DFT results

Sn4Ca3SrO12 (Pm) by r2SCAN → field gradient Vzz (Sr) -5.07 ×10²¹ V/m², field gradient's asymmetry (Sr) 0.44, quadrupole coupling size (Sr) 37.4 MHz, highest NQR line (Sr) 6.13 MHz
Pd4BaP2 (P4_2/mnm) by r2SCAN → field gradient Vzz (Ba) 13.7 ×10²¹ V/m², field gradient's asymmetry (Ba) 0.15, quadrupole coupling size (Ba) 78.3 MHz, highest NQR line (Ba) 39.3 MHz, field gradient Vzz (P) -5.21 ×10²¹ V/m², field gradient's asymmetry (P) 0.42
HfTlH2Cl8 (C2/m) by r²SCAN+rVV10 → field gradient Vzz (H) 1.77 ×10²¹ V/m², field gradient's asymmetry (H) 0.05, quadrupole coupling size (H) 0.122 MHz, highest NQR line (H) 0.093 MHz
SnCsICl2 (P2_1/m) by r²SCAN+rVV10 → field gradient Vzz (Cs) 1.11 ×10²¹ V/m², field gradient's asymmetry (Cs) 0.32, quadrupole coupling size (Cs) 0.092 MHz, highest NQR line (Cs) 0.020 MHz, field gradient Vzz (Sn) -14.8 ×10²¹ V/m², field gradient's asymmetry (Sn) 0.10
AlCaSr (Pnma) by r2SCAN → field gradient Vzz (Sr) 2.89 ×10²¹ V/m², field gradient's asymmetry (Sr) 0.40, quadrupole coupling size (Sr) 21.3 MHz, highest NQR line (Sr) 3.51 MHz, field gradient Vzz (Ca) 1.60 ×10²¹ V/m², field gradient's asymmetry (Ca) 0.45
Na2LiRhH4 (Cmcm) by r2SCAN → field gradient Vzz (Na) 0.97 ×10²¹ V/m², field gradient's asymmetry (Na) 0.27, quadrupole coupling size (Na) 2.45 MHz, highest NQR line (Na) 1.24 MHz, field gradient Vzz (Li) 0.175 ×10²¹ V/m², field gradient's asymmetry (Li) 0.82
Zn2Ag2Ba3P4 (P-3m1) by r²SCAN+rVV10 → field gradient Vzz (Ag) 26.6 ×10²¹ V/m², field gradient's asymmetry (Ag) 0.00, field gradient Vzz (Zn) -2.38 ×10²¹ V/m², field gradient's asymmetry (Zn) 0.00, quadrupole coupling size (Zn) 7.02 MHz, highest NQR line (Zn) 2.10 MHz
dissakisite CaLaMgAl2Si3O13H by r2SCAN → field gradient Vzz (Ca) -4.73 ×10²¹ V/m², field gradient's asymmetry (Ca) 0.27, quadrupole coupling size (Ca) 4.67 MHz, highest NQR line (Ca) 0.993 MHz, field gradient Vzz (La) -17.6 ×10²¹ V/m², field gradient's asymmetry (La) 0.17
KUSbO6 (Ima2) by r2SCAN → field gradient Vzz (Sb) -2.94 ×10²¹ V/m², field gradient's asymmetry (Sb) 0.44, quadrupole coupling size (Sb) 38.6 MHz, highest NQR line (Sb) 11.2 MHz
Ga2AgS4 (P-42m) by r2SCAN → field gradient Vzz (S) -5.34 ×10²¹ V/m², field gradient's asymmetry (S) 0.83, quadrupole coupling size (S) 8.97 MHz, highest NQR line (S) 4.97 MHz
Bi2AuAs (R3m) by r²SCAN+rVV10 → field gradient Vzz (As) 4.25 ×10²¹ V/m², field gradient's asymmetry (As) 0.00, quadrupole coupling size (As) 32.0 MHz, highest NQR line (As) 16.0 MHz
Pd3Ni2Co4 (C2/m) by r2SCAN → field gradient Vzz (Ni) 1.22 ×10²¹ V/m², field gradient's asymmetry (Ni) 0.23, quadrupole coupling size (Ni) 4.79 MHz, highest NQR line (Ni) 2.42 MHz
ZnNbTa (Cmmm) by r2SCAN → field gradient Vzz (Nb) -3.37 ×10²¹ V/m², field gradient's asymmetry (Nb) 0.27, quadrupole coupling size (Nb) 26.0 MHz, highest NQR line (Nb) 4.32 MHz, field gradient Vzz (Zn) -1.66 ×10²¹ V/m², field gradient's asymmetry (Zn) 0.72
ScFe2BP (I4mm) by r2SCAN → field gradient Vzz (B) 0.19 ×10²¹ V/m², field gradient's asymmetry (B) 0.00, quadrupole coupling size (B) 0.191 MHz, highest NQR line (B) 0.095 MHz, field gradient Vzz (P) 1.76 ×10²¹ V/m², field gradient's asymmetry (P) 0.00
YFe4B (P6/mmm) by r2SCAN → field gradient Vzz (B) -0.63 ×10²¹ V/m², field gradient's asymmetry (B) 0.00, quadrupole coupling size (B) 0.623 MHz, highest NQR line (B) 0.311 MHz
Ga4Zn3MgBa2 (P-4m2) by r2SCAN → field gradient Vzz (Ba) 4.89 ×10²¹ V/m², field gradient's asymmetry (Ba) 0.27, quadrupole coupling size (Ba) 27.9 MHz, highest NQR line (Ba) 14.1 MHz, field gradient Vzz (Mg) -0.59 ×10²¹ V/m², field gradient's asymmetry (Mg) 0.00
SnSc3Se2 (Immm) by r2SCAN → field gradient Vzz (Sn) 2.56 ×10²¹ V/m², field gradient's asymmetry (Sn) 0.70, field gradient Vzz (Se) -1.00 ×10²¹ V/m², field gradient's asymmetry (Se) 0.09
NiGeF6 (P-31c) by r²SCAN+U → field gradient Vzz (Ni) 0.126 ×10²¹ V/m², field gradient's asymmetry (Ni) 0.00, quadrupole coupling size (Ni) 0.495 MHz, highest NQR line (Ni) 0.247 MHz, field gradient Vzz (Ge) -0.57 ×10²¹ V/m², field gradient's asymmetry (Ge) 0.00
YPtZnGe2 (I-4m2) by r2SCAN → field gradient Vzz (Y) 0.37 ×10²¹ V/m², field gradient's asymmetry (Y) 0.00, field gradient Vzz (Zn) -0.97 ×10²¹ V/m², field gradient's asymmetry (Zn) 0.00, quadrupole coupling size (Zn) 2.85 MHz, highest NQR line (Zn) 0.854 MHz
MgScLa2O (P4/mmm) by r2SCAN → field gradient Vzz (O) -2.98 ×10²¹ V/m², field gradient's asymmetry (O) 0.00, quadrupole coupling size (O) 1.84 MHz, highest NQR line (O) 0.553 MHz
Hg2PbSrF8 (I-4m2) by r2SCAN → field gradient Vzz (F) -3.65 ×10²¹ V/m², field gradient's asymmetry (F) 0.78
AlPd6Ba2B (R-3m) by r2SCAN → field gradient Vzz (Ba) -2.46 ×10²¹ V/m², field gradient's asymmetry (Ba) 0.00, quadrupole coupling size (Ba) 14.0 MHz, highest NQR line (Ba) 7.02 MHz, field gradient Vzz (Pd) -7.94 ×10²¹ V/m², field gradient's asymmetry (Pd) 0.17
PuCsO4 (P2_1/c) by r²SCAN+U → field gradient Vzz (Cs) -6.09 ×10²¹ V/m², field gradient's asymmetry (Cs) 0.73, quadrupole coupling size (Cs) 0.505 MHz, highest NQR line (Cs) 0.102 MHz
MgYSe2 (R3m) by r2SCAN → field gradient Vzz (Y) -0.15 ×10²¹ V/m², field gradient's asymmetry (Y) 0.00, field gradient Vzz (Mg) -0.18 ×10²¹ V/m², field gradient's asymmetry (Mg) 0.00, quadrupole coupling size (Mg) 0.851 MHz, highest NQR line (Mg) 0.255 MHz